First-principles data

* AlSb0.5As0.5/MgTe0.25S0.75 interface (substrate: InP(110)): HSE06 + SOC hole barrier from the first layer into the second 1.551 eV, calculated first layer's gap 1.520 eV, calculated second layer's gap 3.026 eV
* Al0.5Ga0.5As0.5P0.5/MgS interface (substrate: GaAs(110)): HSE06 + SOC hole barrier from the first layer into the second 2.33 eV, calculated first layer's gap 1.98 eV, calculated second layer's gap 4.53 eV